With r2SCAN meta-GGA, we obtain for ZnInNO [Pmc2₁, no. 26] an average volume per atom of 13.7 Å3/atom.

Calculations on CaNi₄Ag [F4̄3m, no. 216] with r2SCAN meta-GGA yield a closest Ni–Ni contact distance of 2.44 angstrom, a shortest Ni–Ag bond length of 2.87 angstrom and a shortest Ca–Ni bond length of 2.88 angstrom.

With r2SCAN meta-GGA, we obtain for Mg₁₅In [P6̄m2, no. 187] a bulk resistivity times mean free path along the axis where the product is largest of 13.9 ×10⁻¹⁶ Ω m².

Calculations on Ni₅GeAl [P4/mmm, no. 123] with PET-OMat-S (machine-learned potential) yield a bulk modulus B of 152 GPa.

Calculations on RbAgH₂ [I4̄2d, no. 122] with r2SCAN meta-GGA yield an electron band mass of 0.42 m_e.

Calculations on Ga₂AlN₂P [Imm2, no. 44] (+1% isotropic strain within the (010) plane) with mBJ yield a median optical transition energy of 6.882 eV.

With PET-OMAD-S (machine-learned potential), we obtain for Mg2Hf2Pd [I4/mmm] (remark: without LO-TO splitting) a top zone-centre optical mode of 248 cm⁻¹.

Calculations on YNb₂O₆ [Pmc2₁, no. 26] with r2SCAN meta-GGA (remark: the magnetic order is undecided) yield a total magnetic moment per atom of 0.11 μB per atom.

Calculations on BeAs2 [C2/c] (at 4 GPa) with r2SCAN meta-GGA yield a hole conductivity effective mass (directional harmonic mean) of 0.193 m_e.

With r2SCAN+rVV10, we obtain for Ba₆RhP₂Cl₃ [C2/m, no. 12] an effective electron mass at 6° to the a* axis of 2.1 m_e, an electron effective mass at 6° from the c axis of 3.2 m_e and an electron effective mass along the b axis of 3.5 m_e.

Calculations on Ba₄SrCo₂N₄ [P2₁/c, no. 14] with HSE06 hybrid DFT yield a computed E_g of 0.91 eV.

With r2SCAN+rVV10, we obtain for TlGaPaCl6 [P-31c] an average Bader charge of Tl of 0.80 e, an average Bader charge of Ga of 0.77 e, an average Bader charge of Pa of 2.48 e and an average Bader charge of Cl of -0.68 e.